Crystal; Symmetry; Case; Method; Result
Mg3O8Si2Zn; No. 166; -; SevenNet-l3i5 (machine-learned potential); lowest optical phonon frequency at Γ (imaginary shown as negative) 126.8 cm⁻¹
In15Bi; P-6m2; -; DFT (r2SCAN); "average Bader charge of In 0.02 e; average Bader charge of Bi -0.29 e"
B2CaLi4O6; No. 58; N_O, 4g (0.25, 0.86, 0); r2SCAN with HSE06 band edges; "(+/0) CTL above the VBM 0.78 eV; (+/0) CTL below the CBM 5.90 eV; (0/−) CTL above the VBM 3.22 eV; (0/−) CTL below the CBM 3.46 eV"
LiInMo3O8; P3m1; -; r2SCAN+U; "mean Bader basin volume V_Bader of Li 2.9 Å^3; mean Bader basin volume V_Bader of In 11.7 Å^3; mean Bader basin volume V_Bader of Mo 9.8 Å^3; mean Bader basin volume V_Bader of O 12.4 Å^3"